Calculated properties

Calculations on the β-NaFeO2-type LiGaS2 (120) surface with r2SCAN meta-GGA yield a surface energy of 0.57 J m⁻².